Simulation summary

Formula, Symmetry, Functional, Remark, Total magnetic moment [μB/formula unit]
SrPd(CN)4, I4/m, r²SCAN+rVV10, -, 0.00
intermetallic NiCu, Pm-3m, r²SCAN-L, -, 0.21
SrGa2AsH2, P1, r2SCAN, -, 0.00
intermetallic Zr2Fe3In3Sn, P63/mcm, PBE, another spin order may be lower, 6.24
Ba2MgAsP, Cmc21, r2SCAN, -, 0.00
Rb2NaMnF6, I4/mmm, r2SCAN, -, 4.0
Zn4VN4 (zinc vanadium nitride), P-43m, PBEsol, another spin order may be lower, 0.97
MnFeScO4 (manganese iron scandium oxide), P4122, r2SCAN, -, 0.00
YFe2Al, R-3m, r2SCAN, -, 0.00
KCrVBr6 (potassium chromium vanadium bromide), P-31c, r²SCAN+U+rVV10, -, 6.00
intermetallic Sc6CoRu, I4/mmm, r2SCAN, -, 3.24
chromium(III) sulfate (Cr2(SO4)3), P21/c, r²SCAN+U, -, 0.00
intermetallic NbCoNiAl, F-43m, SOGGA11, other calculations of this phase find no net moment, 0.76
intermetallic Tb3Ga8, Immm, r2SCAN, 4f moments left out, 0.00
AlSnTaO6 (aluminum tin tantalum oxide), P312, r²SCAN+rVV10, -, 0.00
intermetallic Mg2GdPt9, P4/mbm, PBE+U, another spin order may be lower, 6.98
Cu3(OH)2F4, P21/c, r²SCAN+U, -, 0.00
Sr2Bi2O2Se3, C2/m, r²SCAN+rVV10, -, 0.00
K3BeH5 (potassium beryllium hydride), I4/mcm, r²SCAN+rVV10, -, 0.00
bismuth ruthenate (Bi2Ru2O7), Fd-3m, PBEsol, -, 0.00
Cr2Se2ClI, Pmm2, rVV10, -, 6.0
Ta5N3 (tantalum nitride), Cm, r2SCAN, -, 0.00
rhombohedral perovskite cesium germanium bromide, -, rev-vdW-DF2, -, 0.00
BaSmGe2 (barium samarium germanide), Cmcm, HSE06, another spin order may be lower, 6.09
V3SnO8 (vanadium tin oxide), Immm, optB86b-vdW+U, another spin order may be lower, 3.00
LuGa3, Pm-3m, r2SCAN, -, 0.00
InTa3O9, P21/m, r2SCAN, -, 0.00
TaVGa, Cmcm, r2SCAN, -, 0.00
Mg10Zn10W6ON24Te, P3, r2SCAN, -, 0.00
intermetallic HfRh2Sn2, Pmmn, r2SCAN, -, 0.00
Pu4PCl5, C2/m, r²SCAN+rVV10, -, 0.00
intermetallic Fe2Ta, P63/mmc, PBE, -, 2.10